LaY3Se6 in P21/m by r2SCAN+rVV10 -> vibrational entropy at 50 K 44 J/(mol K), vibrational entropy at 100 K 140 J/(mol K), vibrational entropy at 200 K 284 J/(mol K), vibrational entropy at 298 K 378 J/(mol K), vibrational entropy at 600 K 549 J/(mol K), vibrational entropy at 1000 K 676 J/(mol K)
magnesium zirconium platinum antimonide MgZrPt<sub>2</sub>Sb<sub>2</sub> in I-42d by r2SCAN -> vibrational entropy at 50 K 22.2 J/(mol K), vibrational entropy at 100 K 73.8 J/(mol K), vibrational entropy at 200 K 156.6 J/(mol K), vibrational entropy at 298 K 212.4 J/(mol K), vibrational entropy at 600 K 313.8 J/(mol K), vibrational entropy at 1000 K 390.0 J/(mol K)
intermetallic Mg<sub>2</sub>PdPt in I4/mmm by r2SCAN -> E above hull 0.0 meV per atom, cohesive energy of the solid 4.13 eV atom⁻¹, DOS at E<sub>F</sub> 0.23 per eV per atom, γ<sub>band</sub> 2.12 mJ/(mol K²), density 9.35 g cm⁻³, formation energy E<sub>f</sub> calculated with spin–orbit coupling (SOC) -0.805 eV atom⁻¹
TiZnSn in Amm2 by r2SCAN -> E above hull 74 meV per atom, cohesive energy of the solid 3.35 eV atom⁻¹, DOS at E<sub>F</sub> 0.47 per eV per atom, γ<sub>band</sub> 3.30 mJ/(mol K²), density 7.26 g cm⁻³, formation energy E<sub>f</sub> calculated with spin–orbit coupling (SOC) -0.212 eV atom⁻¹
intermetallic V<sub>2</sub>CoPt in P4/mmm by r2SCAN -> E above hull 78 meV per atom, cohesive energy of the solid 5.28 eV atom⁻¹, DOS at E<sub>F</sub> 0.81 per eV per atom, γ<sub>band</sub> 7.60 mJ/(mol K²), density 11.35 g cm⁻³, formation energy E<sub>f</sub> calculated with spin–orbit coupling (SOC) -0.336 eV atom⁻¹
intermetallic Zr<sub>2</sub>AuAl<sub>2</sub> in P4/mbm by r2SCAN -> E above hull 7 meV per atom, cohesive energy of the solid 5.04 eV atom⁻¹, DOS at E<sub>F</sub> 0.27 per eV per atom, γ<sub>band</sub> 3.20 mJ/(mol K²), density 7.66 g cm⁻³, formation energy E<sub>f</sub> calculated with spin–orbit coupling (SOC) -0.658 eV atom⁻¹
intermetallic Y<sub>4</sub>Ir<sub>2</sub>Zn in R-3m by r2SCAN -> E above hull 34 meV per atom, cohesive energy of the solid 5.30 eV atom⁻¹, DOS at E<sub>F</sub> 0.67 per eV per atom, γ<sub>band</sub> 11.13 mJ/(mol K²), density 8.30 g cm⁻³, formation energy E<sub>f</sub> calculated with spin–orbit coupling (SOC) -0.695 eV atom⁻¹
Sc2Pd5Ag in Pbam by r2SCAN -> E above hull 0.0 meV per atom, cohesive energy of the solid 4.75 eV atom⁻¹, DOS at E<sub>F</sub> 0.21 per eV per atom, γ<sub>band</sub> 4.00 mJ/(mol K²), density 9.50 g cm⁻³